Ba2Mg(BO3)2 [R-3m], N substituting for O (N(O))
functional: HSE06
ε(+/0) − Ev: 0.71 eV
Ec − ε(+/0): 5.90 eV
ε(0/-) − Ev: 2.69 eV
Ec − ε(0/-): 3.92 eV

bixbyite In2O3 [Ia-3], N on O's site next to Zn on In's site
functional: r²SCAN
ε(4+/3+) − Ev: 0.13 eV
ε(3+/2+) − Ev: 0.31 eV
ε(2+/+) − Ev: 1.22 eV
ε(+/-) − Ev: 1.41 eV

Ag2SiSe3 [P21/c], Al substituting for Si (Al(Si))
functional: r2SCAN with HSE06 band edges
ε(0/-) − Ev: 0.13 eV
Ec − ε(0/-): 1.55 eV

SrAu2O4 [I41/a], Au vacancy (V(Au))
functional: HSE06
remark: further charges may be stable
ε(+/0) − Ev: 1.22 eV
Ec − ε(+/0): 2.03 eV

Cu2CdSnSe3S [Cm], interstitial H atom (H(i))
functional: r2SCAN with HSE06 band edges
ε(+/0) − Ev: 0.73 eV
Ec − ε(+/0): 0.01 eV

Mg2GaSbN4 [Pmn21], Nd substituting for Mg (Nd(Mg))
functional: r2SCAN with HSE06 band edges
remark: 4f levels left out
ε(+/0) − Ev: 2.61 eV
Ec − ε(+/0): 0.03 eV

In2Te2Se [Cc], antisite Se on the In sublattice (Se(In)), site 4a at 0.05 0.26 0.51
functional: HSE06
ε(2+/+) − Ev: 0.17 eV
Ec − ε(2+/+): 1.52 eV
ε(+/0) − Ev: 0.45 eV
Ec − ε(+/0): 1.24 eV
ε(0/-) − Ev: 0.66 eV
Ec − ε(0/-): 1.03 eV

Cu2CdGeTe2Se2 [C2], N on Te's site
functional: DD-RSH-CAM
ε(0/-) − Ev: 0.04 eV
Ec − ε(0/-): 1.02 eV

amorphous O-Hf-Si (16.7 at.% Hf and 16.7 at.% Si, balance O), O vacancy (V(O)), mean over sites
functional: HSE06
remark: this method failed its lab check; a learned potential made the glass
ε(2+/+) − Ev: 4.16 eV
Ec − ε(2+/+): 1.78 eV
ε(+/0) − Ev: 2.89 eV
Ec − ε(+/0): 3.05 eV
ε(0/-) − Ev: 5.46 eV
Ec − ε(0/-): 0.48 eV

SrMoN3 [P1], interstitial H
functional: r2SCAN with HSE06 band edges
ε(+/0) − Ev: 1.38 eV
Ec − ε(+/0): 0.05 eV

argyrodite (Ag8GeS6), F substituting for S (F(S)), site 4a at 0.24 0.73 0.11
functional: r2SCAN with HSE06 band edges
ε(+/0) − Ev: 1.52 eV
Ec − ε(+/0): 0.01 eV

AgZnVO4 [I-4], Sr substituting for Ag (Sr(Ag))
functional: HSE06
remark: further charges may be stable
ε(+/0) − Ev: 2.77 eV
Ec − ε(+/0): 0.99 eV

CaV2O6 [C2/m], Li on Ca's site
functional: DD-RSH-CAM
remark: further charges may be stable
ε(0/-) − Ev: 2.25 eV
Ec − ε(0/-): 4.16 eV

amorphous LaAlO3, Sn on Al's site, mean over sites
functional: HSE06
remark: this method failed its lab check; a learned potential made the glass
ε(+/0) − Ev: 3.42 eV
Ec − ε(+/0): 1.85 eV
ε(0/-) − Ev: 2.55 eV
Ec − ε(0/-): 2.72 eV
ε(+/-) − Ev: 2.98 eV
Ec − ε(+/-): 2.28 eV

ZrS2 [R-3m], Nb on Zr's site
functional: r2SCAN+rVV10 with HSE06 band edges
ε(+/0) − Ev: 1.03 eV
Ec − ε(+/0): 0.60 eV

BN [F-43m], C on B's site next to S on N's site
functional: HSE06
remark: C_B–S_N can rearrange into a lower defect
ε(2+/+) − Ev: 4.00 eV
Ec − ε(2+/+): 1.79 eV

YAgSe2 [P212121], Se self-interstitial (Se(i))
functional: HSE06
remark: further charges may be stable
ε(0/-) − Ev: 1.54 eV
Ec − ε(0/-): 0.51 eV

Li3AlN2 [Ia-3], Al self-interstitial (Al(i))
functional: r2SCAN with HSE06 band edges
remark: further charges may be stable
ε(2+/+) − Ev: 3.75 eV
Ec − ε(2+/+): 0.40 eV
ε(+/0) − Ev: 4.08 eV
Ec − ε(+/0): 0.07 eV

norsethite BaMg(CO3)2 [R-3c], O self-interstitial (O(i))
functional: HSE06
remark: further charges may be stable
ε(0/2-) − Ev: 2.61 eV
Ec − ε(0/2-): 3.67 eV

amorphous O-Al-Hf (25 at.% Al and 12.5 at.% Hf, balance O), Cu substituting for Hf (Cu(Hf)), mean over sites
functional: r²SCAN
remark: the same calculation in HSE06 failed its lab check; a learned potential made the glass
ε(0/-) − Ev: 0.43 eV
ε(-/2-) − Ev: 1.58 eV
ε(2-/3-) − Ev: 3.36 eV

Sr3Ga2P4 [C2/c], P vacancy (V(P)), site 8f at 0.16 0.08 0.58
functional: DD-RSH-CAM
remark: further charges may be stable
ε(3+/2+) − Ev: 0.20 eV
Ec − ε(3+/2+): 1.74 eV
ε(2+/+) − Ev: 0.28 eV
Ec − ε(2+/+): 1.67 eV
ε(+/0) − Ev: 1.07 eV
Ec − ε(+/0): 0.87 eV

Ca5MgTe6 [C2/m], Al substituting for Mg (Al(Mg))
functional: r2SCAN+rVV10 with HSE06 band edges
ε(+/0) − Ev: 1.29 eV
Ec − ε(+/0): 1.08 eV
ε(0/-) − Ev: 1.67 eV
Ec − ε(0/-): 0.70 eV

Ru2Ge3 [Pbcn], Ga substituting for Ge (Ga(Ge)), site 8d at 0.17 0.07 0.59
functional: HSE06
ε(0/-) − Ev: 0.00 eV
Ec − ε(0/-): 0.87 eV

ZrO2 [Pca21], Sn substituting for Zr (Sn(Zr))
functional: r2SCAN with HSE06 band edges
remark: further charges may be stable
ε(0/2-) − Ev: 4.35 eV
Ec − ε(0/2-): 1.15 eV